First-principles data

formula, space group, method, result
Hf3Fe2Co7, #166, DFT (r2SCAN), density of states at the Fermi level with spin-orbit coupling 0.98 per eV per atom; spin-orbit-corrected cohesive energy E_coh 5.18 eV per atom
Ta4V2Ge3C3, C2/c, DFT (r2SCAN), density of states at the Fermi level with spin-orbit coupling 0.36 per eV per atom
ordered Hf0.4Zr0.6, #15, DFT (r2SCAN), density of states at the Fermi level with spin-orbit coupling 0.71 per eV per atom; spin-orbit-corrected cohesive energy E_coh 5.75 eV per atom
YIrIn, #189, DFT (r2SCAN), density of states at the Fermi level with spin-orbit coupling 0.63 per eV per atom
YSc2Au, #71, DFT (r2SCAN), density of states at the Fermi level with spin-orbit coupling 0.83 per eV per atom
Ca2RuIr3Ge4, P-4m2, DFT (r2SCAN), density of states at the Fermi level with spin-orbit coupling 0.43 per eV per atom
IrCuZnGa, #119, DFT (r2SCAN), density of states at the Fermi level with spin-orbit coupling 0.30 per eV per atom
BiCu2F6, C2/m, DFT (r2SCAN), density of states at the Fermi level with spin-orbit coupling 0.35 per eV per atom
LaAu5Ga2, Immm, DFT (r2SCAN), density of states at the Fermi level with spin-orbit coupling 0.35 per eV per atom
Er5Tl3, P63/mcm, DFT (r2SCAN), density of states at the Fermi level with spin-orbit coupling 1.00 per eV per atom
Ti3TaNb, C2/m, DFT (r2SCAN), density of states at the Fermi level with spin-orbit coupling 1.20 per eV per atom; spin-orbit-corrected cohesive energy E_coh 5.50 eV per atom
ScAuAl4Ge2, #166, DFT (r2SCAN), density of states at the Fermi level with spin-orbit coupling 0.22 per eV per atom